DFT results

| Compound | Symmetry | System | Functional | Remark | Result |
|---|---|---|---|---|---|
| Ga4Au3NiCa2 | P-4m2, #115 | - | r2SCAN | - | number of 3d electrons per nickel atom in filled states 8.9; Ni 3d-band center vs. EF (occupied states) -1.61 eV; number of 5d electrons per gold atom in filled states 9.6; Au 5d-band center vs. EF (occupied states) -5.36 eV; number of 4s electrons per gallium atom in filled states 1.4; Ga 4s-band center vs. EF (occupied states) -6.56 eV |
| Ga2NiSr2 | C2/m, #12 | - | r2SCAN | - | ωp 3.01 eV; √⟨v_F²⟩ 3.60 ×10⁵ m/s; ρλ 21.2 ×10⁻¹⁶ Ω m²; ħω_p,min 1.84 eV; largest intraband plasma frequency 4.36 eV; resistivity–mean free path product along the best axis 10.6 ×10⁻¹⁶ Ω m² |
| t-HfO2(100) with a Sc2S3(001) overlayer | - | - | r2SCAN+rVV10 with HSE06 band edges | - | valence band lineup (Sc2S3 measured from HfO2) 2.45 eV; conduction band lineup (Sc2S3 measured from HfO2) -1.93 eV |
| lanthanum copper oxysulfide (LaCuOS) | P4/nmm, #129 | - | r2SCAN + SOC | - | SOC-induced valence-band spin splitting 0.00 meV; valence-band spin-splitting strength αv 0.00 eV Å; conduction band spin-splitting energy 0.00 meV; conduction-band spin-splitting constant α 0.00 eV Å |
| Ca4Cu3Al | Pmm2 | - | r2SCAN | - | resistivity–mean free path product along the worst axis 27.1 ×10⁻¹⁶ Ω m² |
| Pd4TiZrHfAs4 | Pm, #6 | at 600 K | r2SCAN | - | phonon frequency below which 50% of the heat is carried for a grain size of 100 nm 45 cm-1; phonon frequency below which 90% of the heat is carried for a grain size of 100 nm 84 cm-1 |
| Mg8PdCu2 | C2/m | - | r2SCAN | - | principal EFG component Vzz at the Cu site 1.36 ×10²¹ V/m²; asymmetry parameter of the electric field gradient at Cu 0.82; magnitude of the Cu quadrupole coupling constant 7.26 MHz; highest NQR transition frequency for Cu 4.02 MHz |
| Ba2BiInSe5 | Cmc21 | In vacancy, in the growth that favours it most | r2SCAN+rVV10 with HSE06 band edges | further charges may be stable | energy of formation for net charge +3 with the electron chemical potential at the VBM 0.20 eV; energy of formation for net charge +2 with the electron chemical potential at the VBM 0.49 eV; energy of formation for net charge +1 with the electron chemical potential at the VBM 0.65 eV; energy of formation for net charge 0 with the electron chemical potential at the VBM 2.02 eV; energy of formation for net charge -1 with the electron chemical potential at the VBM 2.14 eV; energy of formation for net charge -2 with the electron chemical potential at the VBM 3.39 eV |
| In3Pd5 | Pbam, #55 | - | r2SCAN | - | elastic tensor component C11 216 GPa; elastic tensor component C12 86.5 GPa; elastic tensor component C13 121 GPa; elastic tensor component C22 221 GPa; elastic tensor component C23 130 GPa; elastic tensor component C33 183 GPa |
| PbCdC2O6 | R-3, #148 | - | r2SCAN | - | principal EFG component Vzz at the Pb site -6.54 ×10²¹ V/m²; asymmetry parameter of the electric field gradient at Pb 0.00; principal EFG component Vzz at the Cd site -0.94 ×10²¹ V/m²; asymmetry parameter of the electric field gradient at Cd 0.00; principal EFG component Vzz at the C site 2.90 ×10²¹ V/m²; asymmetry parameter of the electric field gradient at C 0.00 |
| cubic dititanium carbide | - | - | MS-PBEl | - | mean density of states in a window of roughly ±0.4 eV centred on EF 0.505 states/eV per atom |
| V2In | I4/mmm | -1.5% uniaxial strain along [001] | r2SCAN | - | mean ε_trans 0.393 % |